Simulation summary

Compound & Space group & Functional & Result \\
\hline
intermetallic CaZnSn & F-43m & r2SCAN+D3(BJ)-ATM & unit cell volume (12 atoms) 290.7 Å³; volume per atom 24.22 Å³ \\
eulytite-type Bi₄Ge₃O₁₂ & - & r2SCAN & unit cell volume (76 atoms) 1172 Å³ \\
Ti3Co6Ge2As & I4/mmm & r2SCAN & unit cell volume (24 atoms) 294.5 Å³ \\
silver lead fluoride (AgPbF₇) & P-1 & HSE06 & unit cell volume 157.3 Å³; number of formula units Z 1; volume per atom 17.48 Å³ \\
cadmium indium telluride (CdIn₂Te₄) & R-3m & r2SCAN+rVV10 & unit cell volume (hexagonal axes, Z = 3) 731.9 Å³ \\
tin iron germanide (SnFe₃Ge₂) & P6/mmm & PBEsol & unit cell volume 87.45 Å³; number of atoms in the cell 6 \\
silver lead chloride (Ag₂PbCl₄) & C2/m & PBEsol & unit cell volume 372.7 Å³; number of atoms in the cell 14 \\
NiCoGeSi & Pmc2₁ & SevenNet-0 (machine-learned potential) & unit cell volume (Z = 2) 101.3 Å³ \\
intermetallic VNi₃AlGa & P4mm & PBEsol & unit cell volume 70.34 Å³; number of atoms in the cell 6 \\
intermetallic Au₃Cd & Pm-3m & r2SCAN & unit cell volume 72.08 Å³; number of formula units Z 1 \\
lead rhenium technetium oxide (Pb₂ReTcO₆) & Fm-3m & r2SCAN & unit cell volume (40 atoms) 508.8 Å³ \\
Pb₄STe₃ & P-1 & GFN1-xTB (tight binding) & unit cell volume (8 atoms) 224.0 Å³ \\